crystal & symmetry & theory & K$_{0}$ [GPa] \\
\hline
monoclinic LiCaLaWO$_{6}$ & No. 7 & DFT-r2SCAN & 101 \\
tetragonal V$_{4}$CrMn$_{3}$ & No. 123 & DFT-r2SCAN & 100 \\
hexagonal Zr$_{5}$Si$_{3}$N & No. 193 & DFT-r2SCAN & 158 \\
Pd5PbAs & P4/mmm & DFT-r2SCAN & 146 \\
Be3ZnSeTe3 & Pmm2 & DFT-PBEsol & 61 \\
rhombohedral CaAgAl$_{4}$Ge$_{2}$ & No. 166 & PET-OMat-S (machine-learned potential) & 62 \\
Zn$_{2}$SiO$_{4}$-II & - & DFT-r2SCAN & 150 \\
tetragonal ZrV$_{2}$Ru$_{3}$ & No. 123 & DFT-r2SCAN & 224 \\